Calculated properties

r²SCAN gives K2 Ni1 P2 (Pnma) a unit-cell volume of 503.4 Å³, a number of formula units Z of 4 and a volume per atom of 25.17 Å³.
r²SCAN predicts that Ir1 Mn1 Nb1 Ru1 (F-43m) has a unit cell volume (16 atoms) of 240.8 Å³.
r²SCAN predicts that RbPt3B2 (P6/mmm) has a conventional cell volume (Z = 1) of 90.54 Å³ and a volume per atom of 15.09 Å³.
rVV10 gives Re1 S3 Ta1 Te1 (P3m1) a unit cell volume (Z = 1) of 122.8 Å³ and a volume per atom of 20.47 Å³.